First-principles data

compound; space group; theory; remark; result
tetragonal Fe₂LaRaO₅; #123; DFT-r2SCAN; -; magnetic moment 0.00 μB/formula unit
PdSe; R-3m; r2SCAN+rVV10; -; total spin moment 0.00 μB per formula unit
monoclinic Ti₄Te₅; #15; r2SCAN+rVV10; the magnetic order is undecided; magnetic moment 2.18 μB per formula unit
tetragonal magnesium boronitride (Mg₃BN₃); #123; DFT-r2SCAN; -; magnetic moment per formula unit 0.00 μB